intermetallic CrRh$_{3}$Pt$_{2}$ (Cmmm, #65) | r²SCAN | energy above hull: 68 meV/atom | cohesive energy: 5.33 eV/atom | states at Fermi level: 1.19 per eV per atom | unenhanced Sommerfeld coefficient: 16.86 mJ/(mol K²) | density: 14.73 g/cm³ | formation energy with spin-orbit coupling: -0.140 eV/atom
copper indium aluminum selenide (Cu$_{2}$InAlSe$_{4}$) (I$\bar{4}$2m, #121) | r²SCAN | vibrational entropy (50 K): 42.4 J/(mol K) | vibrational entropy (100 K): 111.2 J/(mol K) | vibrational entropy (200 K): 219.2 J/(mol K) | vibrational entropy (298 K): 291.2 J/(mol K) | vibrational entropy (600 K): 426.4 J/(mol K) | vibrational entropy (1000 K): 527.2 J/(mol K)
intermetallic ReBe$_{22}$ (Fd$\bar{3}$m, #227) | r²SCAN | vibrational entropy (50 K): 2 J/(mol K) | vibrational entropy (100 K): 23 J/(mol K) | vibrational entropy (200 K): 122 J/(mol K) | vibrational entropy (298 K): 242 J/(mol K) | vibrational entropy (600 K): 554 J/(mol K) | vibrational entropy (1000 K): 823 J/(mol K)
LaY5In6 (Immm) | r²SCAN | energy above hull: 23 meV/atom | cohesive energy: 3.85 eV/atom | states at Fermi level: 0.47 per eV per atom | unenhanced Sommerfeld coefficient: 13.2 mJ/(mol K²) | density: 6.47 g/cm³